Computed values

Sr6GeO8 (space group Fm-3m)
functional: GGA-PBEsol
mean electron effective mass: 0.38 electron masses